Computed values

HgAs2O6 [P-31m]
functional: PBEsol, with HSE06's band energies
acoustic phonons' share of the electrons' resistance, to the nearest 5%: 0.00 %
momentum relaxation time of electrons: 27 fs
electron mobility from full matrix elements, along the best axis: 210 cm²/(V s)
size of the Seebeck coefficient with 10¹⁸ electrons per cm³, by that model: 280 μV/K
electrons' density-of-states mass on HSE06's bands: 0.24 mₑ
electron mobility in the basal plane, where the crystal is tetragonal, trigonal or hexagonal: 210 cm²/(V s)

calcite LuBO3 [R-3c]
functional: PBEsol, with HSE06's band energies
acoustic phonons' share of the electrons' resistance, to the nearest 5%: 0.00 %
momentum relaxation time of electrons: 15 fs
electron mobility from full matrix elements, along the best axis: 56 cm²/(V s)
size of the Seebeck coefficient with 10¹⁸ electrons per cm³, by that model: 350 μV/K
electrons' density-of-states mass on HSE06's bands: 0.47 mₑ
electron mobility in the basal plane, where the crystal is tetragonal, trigonal or hexagonal: 56 cm²/(V s)